## half-Heusler VRuSb, Ge incorporated on the Sb sublattice (Ge_Sb), in the growth that favours it most
r²SCAN with HSE06 band edges results
E_form at the VBM (q = 0): 1.28 eV
E_form at the VBM (q = -1): 1.28 eV

## ZrO₂/BeHf interface
r²SCAN with HSE06 band edges results
remark: a learned potential made the glass; doubtful
φBp: 4.17 eV

## BaLa₂Sb₂ in P4/mbm, no. 127
r²SCAN+rVV10 results
volume: 34.9 Å3/atom

## La₃InSn₄ in Fmm2, no. 42
r2SCAN results
bulk modulus B0: 56 GPa

## Cs2Sc2USe6 in C2/m
r²SCAN+rVV10 results
calculated smallest direct gap: 0.93 eV
calculated band gap with SOC: 0.72 eV

## BaSr2MgSi2O8 in P-3m1
r2SCAN results
frequency of the most intense Raman mode: 884 1/cm
integrated intensity of the strongest Raman line as a percentage of the total: 54
Raman efficiency of the strongest peak: 37 ×10⁻⁹ per cm per sr
Raman scattering efficiency integrated over the whole spectrum: 69 ×10⁻⁹ per cm per sr
average electronic permittivity εel: 3.14

## Pb₆S₂SeTe₃ in C2/m, no. 12, +1.5% biaxial strain in the (001) plane, other dimensions held
WC results
strain energy Es: 4.557 meV per atom
mean in-plane stress (negative in compression): 1.620 GPa

## Na₃Sr₃TcO₈ in R3̄m, no. 166
r²SCAN shifted to the HSE06 gap results
refractive index at 589 nm (E ⊥ c): 2.95
c-axis refractive index at 589 nm: 2.93

## Ca2In3 in Fdd2, (100) surface, 5.4 Å film
MS-PBEl results
remark: doubtful: it includes the strain energy of another functional's geometry
surface energy σ: 0.67 J m⁻²

## MnCrVS₄ in Cm, no. 8, at 300 K
r2SCAN results
lattice thermal conductivity along the a axis: 3.5 W m-1 K-1
lattice thermal conductivity along the b axis: 4.1 W m-1 K-1
lattice thermal conductivity along [001]: 3.2 W m-1 K-1

## Zn₂GeTe₄ in I4̄2m, no. 121
PBEsol results
remark: doubtful
static εr: 14.4

## RuIn2 in Fddd, at 3 GPa
HSEsol results
volume: 17.2 Å3/atom

## Cs₂SrCaAs₂ in P4̄m2, no. 115
r²SCAN+rVV10 results
energy above the convex hull: 12 meV per atom
cohesive energy: 3.01 eV per atom
calculated density: 3.92 g cm⁻³

## Gd2B4O9 in P-1
r2SCAN results
single-axis rms displacement u_rms (Gd, 0 K): 0.030 angstrom
single-axis rms displacement u_rms (B, 0 K): 0.049 angstrom
single-axis rms displacement u_rms (O, 0 K): 0.051 angstrom

## CoAuSe₂ in P6₃/mmc, no. 194
r2SCAN results
imaginary part of the interband dielectric function at 3 eV: 8.1
imaginary part of the interband dielectric function at 5 eV: 6.8

## Cu₂Mg₃(PO₄)₃ in C2/c, no. 15
r²SCAN and HSE06 results
frequency of the strongest IR mode: 1070 1/cm
integrated molar absorption coefficient of the strongest IR band: 2068 km/mol
IR intensity summed over all modes: 12911 km/mol
largest ωLO among the polar modes: 1168 1/cm

## BaWO₄ in Cmcm, no. 63
r2SCAN results
electric field gradient Vzz at Ba: 7.92 ×10²¹ V/m²
Ba quadrupolar asymmetry parameter ηQ: 0.06
modulus of the barium nuclear quadrupole coupling e²Qq/h: 45.2 MHz
highest zero-field quadrupole resonance frequency of the Ba nuclei: 22.6 MHz
electric field gradient Vzz at W: 30.6 ×10²¹ V/m²
W quadrupolar asymmetry parameter ηQ: 0.49

## Sc₄NbRu₅ in P4/mmm, no. 123
r2SCAN results
interband ε2 averaged over 800–2500 nm: 17

## half-Heusler YNiSb (110)/cubic ZnTe (110) junction
r²SCAN+rVV10 results
work of separation per unit area: 1.58 J m⁻²
d_min (film–substrate): 2.64 angstrom
interface dipole Δ: -0.284 eV

## Cr2VS4 in C2/m, (20-1) surface, ending in S over Cr
r2SCAN results
change in distance of the outermost S atoms from the slab midplane on relaxation: 0.01 angstrom

## 4H-SiC in P63mc, C on Si's site next to a vacancy of Si
r2SCAN results
remark: C_Si–v_Si(-4) may not be converged; C_Si–v_Si can rearrange into a lower defect; at or just beyond a band edge in HSE06
transition level ε(3−/4−) measured from the VBM: 2.79 eV

## Ga₇AlAs₈ in F4̄3m, no. 216, V_Al migration, ion charge: 3, path: the easiest
r²SCAN on a learned potential's paths results
migration barrier via the ion's own sites only: 5.02 eV

## CuRhTeO₆ in P3̄1c, no. 163
r2SCAN results
absolute value of the spin moment μS at the Cu site (SOC included): 0.77 μB
absolute value of the spin moment μS at the Rh site (SOC included): 0.42 μB
total spin magnetic moment with spin-orbit coupling: 1.99 μB per formula unit

## In₃Ga₅As₈ in R3m, no. 160, at 1 GPa
r2SCAN results
calculated minimum direct band gap: 0.267 eV

## Zr₂Zn₂Sn in Cmmm, no. 65
r2SCAN results
lightness (L*): 76
CIE a*: 3
CIE b*: 1
C*ab: 3

## Y₃FeNi in C2/m, no. 12
LDA results
volume: 20.8 Å3/atom

## ScAlN₂ in Pmc2₁, no. 26
r2SCAN results
bulk-to-shear modulus ratio: 2.80
longitudinal wave velocity: 8.28 km/s
transverse wave speed cT: 4.07 km/s
Debye sound velocity vD: 4.57 km/s
Debye characteristic temperature: 592 K
minimum lattice thermal conductivity κ_min: 1.7 W m-1 K-1

## Rb₂VAs₂ in Ibam, no. 72
r²SCAN+rVV10 results
volume: 32.0 Å3/atom

## Mg₂InBi in P2₁/m, no. 11
r²SCAN+rVV10 results
nearest-neighbour bond length d(Mg–Bi): 3.08 angstrom
nearest-neighbour bond length d(Mg–In): 3.10 angstrom

## CuMn₅(PO₄)₆ in P1, no. 1
r²SCAN+U results
volume: 11.7 Å3/atom

## chalcopyrite ZnSiN₂, +1% biaxial strain in the (001) plane
HSE06 results
calculated bandgap energy: 4.53 eV

## RhAs in Pnma, no. 62, (001) facet
PBEsol results
work function: 4.74 eV